Calculated properties

Formula	Symmetry	Theory	Remark	Result
RbNaZn2P2	P-3m1	DFT (PBEsol)	-	hole effective mass (harmonic mean over directions) 0.192 mₑ; G_VRH 28.94 GPa; Hill-averaged Young's modulus 70.59 GPa; elastic constant C11 131.1 GPa; elastic constant C12 38.28 GPa
Pt₆CuGa	Fm-3m	r2SCAN meta-GGA	-	Drude plasma energy 4.8 eV; vF,rms 0.34 ×10⁶ m/s; electron–phonon coupling-weighted log-average phonon energy ħω_log 10 meV; Allen–Dynes root-mean-square phonon frequency ω2 12 meV; electron-phonon coupling constant λ times mean square phonon energy 100 meV²; phonon energy ħω where cumulative λ(ω) reaches λ/2 11 meV
Cs₃PbIn₃Br₈	R-3m	HSE06 hybrid DFT	-	calculated direct gap Eg^dir 3.33 eV; calculated band gap in the presence of spin-orbit coupling 2.96 eV; calculated minimum direct band gap with spin-orbit coupling 3.08 eV
2D heterostructure SnS₂/antimonene	-	r²SCAN+rVV10 with HSE06 band edges	unreliable, as it has next to no gap	CBM of SnS₂ relative to antimonene -1.44 eV